DFT results

At the r²SCAN level, LaNi2Sn (Pmma) shows a free-carrier plasma energy without interband screening of 3.58 eV, an unscreened plasma energy (minimum over polarisation directions) of 3.10 eV, a lowest plasmon energy of 12.41 eV, a negative of the ratio of the real to the imaginary part of the permittivity at 633 nm of 0.02, a solar absorptance αs (opaque) of 41 % and a light transmittance τv of a 10 nm layer of 27 %.